According to r²SCAN, the Mössbauer hyperfine parameters of 193Ir in intermetallic Zr₆IrPd (I4/mmm) has an Ir isomer shift relative to Ir metal of 2.09 mm/s. At the r²SCAN level, the Mössbauer hyperfine parameters of 193Ir in HfTi₂NiIr₂Al₃ (Amm2) shows an Ir isomer shift relative to Ir metal of 1.47 mm/s. At the r²SCAN level, the Mössbauer hyperfine parameters of 193Ir in magnesium iridium arsenide (MgIrAs) (P-62m) shows an Ir isomer shift relative to Ir metal of -0.79 mm/s. At the r²SCAN level, the 193Ir Mössbauer spectrum of YbRuIrGe2 (I-4m2) shows an Ir isomer shift relative to Ir metal of -0.50 mm/s.